DFT results

Calculations on CsRbPd2O4 [Amm2] with HSE06 yield a largest magnitude of the magnetisation integrated over one Pd-centred atomic sphere of 0.40 μ_B and a largest magnitude of the magnetisation integrated over one O-centred atomic sphere of 0.39 μ_B.